Calculated properties

r²SCAN+rVV10 predicts that cubic SrNdBi$_{6}$ [Fm-3m, No. 225] has a mass density of 9.97 g/cm^3, a decomposition energy ΔE$_{d}$ (compound minus competing phases) of 60 meV/atom and a N(E$_{F}$) of 0.49 per eV per atom.

DFT-r2SCAN predicts that Na2BaTa2O7 [I4mm] has a mass density of 6.54 g/cm^3 and a crystal binding energy relative to isolated atoms of 6.25 eV per atom.

DFT-r2SCAN gives trigonal Ca$_{2}$(CO$_{3}$)I$_{2}$ [P321, No. 150] a mass density of 3.27 g/cm^3 and a crystal binding energy relative to isolated atoms of 5.03 eV per atom.

DFT-r2SCAN gives LiAsSe [P2/c] a mass density of 3.73 g/cm^3 and a crystal binding energy relative to isolated atoms of 3.04 eV per atom.

DFT-PBE gives rhombohedral KHfS$_{2}$ [R-3m, No. 166] a mass density of 5.25 g/cm^3, a decomposition energy ΔE$_{d}$ (compound minus competing phases) of 33 meV/atom, a crystal binding energy relative to isolated atoms of 4.82 eV per atom and a N(E$_{F}$) of 0.36 per eV per atom.

r²SCAN+rVV10 gives Cs2KAu3Bi2 [R-3m] a mass density of 7.91 g/cm^3 and a crystal binding energy relative to isolated atoms of 2.81 eV per atom.

DFT-r2SCAN predicts that RhInSn [I4/mmm] has a mass density of 8.83 g/cm^3, a decomposition energy ΔE$_{d}$ (compound minus competing phases) of 5 meV/atom, a crystal binding energy relative to isolated atoms of 4.12 eV per atom and a N(E$_{F}$) of 0.53 per eV per atom.

DFT-r2SCAN gives tetragonal LiYO$_{2}$ [I4$_{1}$/amd, No. 141] a mass density of 4.16 g/cm^3 and a crystal binding energy relative to isolated atoms of 5.99 eV per atom. Measurements on LiYO2 (phase not stated) find a density of 4.12 g/cm³.

r²SCAN+rVV10 predicts that Na2ScInO4 [R-3m] has a mass density of 4.72 g/cm^3 and a crystal binding energy relative to isolated atoms of 5.11 eV per atom.

DFT-r2SCAN gives monoclinic KGdGeS$_{4}$ [P2$_{1}$, No. 4] a mass density of 3.64 g/cm^3, a decomposition energy ΔE$_{d}$ (compound minus competing phases) of -27 meV/atom and a crystal binding energy relative to isolated atoms of 4.39 eV per atom.

DFT-r2SCAN predicts that Li11Sr2N5 [Cmmm] has a mass density of 2.24 g/cm^3 and a decomposition energy ΔE$_{d}$ (compound minus competing phases) of 9 meV/atom.

DFT-r2SCAN predicts that tetragonal TiVO$_{4}$ [I-4m2, No. 119] has a mass density of 4.03 g/cm^3, a decomposition energy ΔE$_{d}$ (compound minus competing phases) of 45 meV/atom, a crystal binding energy relative to isolated atoms of 6.39 eV per atom and a N(E$_{F}$) of 0.15 per eV per atom.